First-principles data

With r2SCAN+rVV10 with HSE06 band edges, we obtain for Pm-3m SrTiO3(110) on Fd-3m La2Hf2O7(110) a valence offset (film less substrate) of -0.0364 eV and a conduction offset (film less substrate) of -2.61 eV.
Calculations on interstitial H in CuBTe2 (I-42d) with r2SCAN, against HSE06's band edges yield a defect's donor level, below the conduction-band bottom of 1.79 eV and a formation energy of interstitial H⁺ at the valence-band top of 1.78 eV.
Calculations on NbPd4Pt4 (I4/mmm) with r2SCAN yield an elastic constant (C11) of 349 GPa, an elastic constant (C12) of 137 GPa, an elastic constant (C13) of 195 GPa, an elastic constant (C33) of 299 GPa, an elastic constant (C44) of 101 GPa and an elastic constant (C66) of 43.6 GPa.
Calculations on P2/c InTaO4(010) deposited on Pnma Sr2Ge(100) with r2SCAN+rVV10 yield a work of separation of 1.61 J/m², a shortest distance across of 2.37 Å and an interface dipole of 1.69 eV.
Calculations on NbVIr2Ge2 (Pm) with r2SCAN yield an energy above hull of 13 meV/atom, a cohesive energy of 6.15 eV/atom, a density of 10.92 g/cm³ and a formation energy with spin-orbit coupling of -0.627 eV/atom.
With r2SCAN+rVV10, we obtain for Rb3PaPu2S6 (C2/m) an electrons per atom (filled shells, Rb 4p) of 6.0, a band centre from the Fermi level (filled shells, Rb 4p) of -12.60 eV, an electrons per atom (filled shells, Pa 6d) of 2.4, an electrons per atom (filled shells, Pa 5f) of 1.8, a band centre from the Fermi level (filled shells, Pa 5f) of -1.53 eV and an electrons per atom (filled shells, Pu 6d) of 1.8.
With r2SCAN, we obtain for Y2ScGa (P4/mmm) an absorption of a small sphere in water (400 to 700 nm) of 16 μm²/μm³ and an absorption of a small sphere in water (700 to 1350 nm) of 5.8 μm²/μm³.
With r2SCAN+U, we obtain for La2NiPuO8 (P-1) an effective density of valence states at 300 K of 3.4e+20 per cm³, a distance to the next valence band of its spin of 0.16 eV and a distance to the valence top of the other spin of 0.07 eV.
Calculations on V2CuAl (P4/mmm) with revTPSS yield a formation energy of -0.13 eV per atom.
Calculations on Ba3Ni2NpO9 (P-3m1) with r2SCAN+U yield a magnetisation of 0.17 T and a spin polarisation at Fermi level of 100 %.
With r2SCAN+U, we obtain for CaFe2(P2O7)2 (P-1) a mean phonon frequency (Ca) of 159 cm-1, a mean phonon frequency (Fe) of 253 cm-1, a mean phonon frequency (P) of 643 cm-1 and a mean phonon frequency (O) of 520 cm-1.
With PBEsol, we obtain for the (110) NiO2F surface (C2221) (4.0-Å-thick slab) a work function of 6.06 eV.
With r2SCAN shifted to the HSE06 gap, we obtain for La2MgPdO6 (P21/c) an onset of direct absorption at 1 per μm of 3.63 eV, a computed onset above band gap of 0.20 eV, an onset of direct absorption at 10 per μm of 3.90 eV, a direct absorption at 589 nm of 0.00 per μm and an efficiency of an ideal solar cell 0.5 μm thick by direct absorption of 0.9 %.
With r2SCAN+SOC, we obtain for TiSnS3 (Pnma) (remark: The undoped crystal's own electrons and holes change the coefficient by 10 μV/K or more up to 10¹⁹ per cm³ at 600 K and up to 10²⁰ at 900 K, and the second set's often at heavier doping and lower temperature too. Those values hang on the gap, and on giving electrons and holes the same relaxation time. r2SCAN usually makes a gap too narrow. HSE06 gives these bands a gap of 0.82 eV) a undoped Seebeck coefficient with scattering by density of states (300 K) of 548 μV/K, a undoped Seebeck coefficient with scattering by density of states (600 K) of 287 μV/K and a undoped Seebeck coefficient with scattering by density of states (900 K) of 198 μV/K.
Calculations on Al2SiTe (I-42d) with HSEsol yield a computed least direct gap of 1.49 eV, a density of 3.36 g/cm³ and an energy above competing phases of 41 meV/atom.
With r2SCAN+rVV10 with HSE06 band edges, we obtain for H_i in K8At5Br3 (R-3m) a unpaired electrons (charge +1) of 0.00, a unpaired electrons (charge 0) of 1 and a unpaired electrons (charge -1) of 0.00.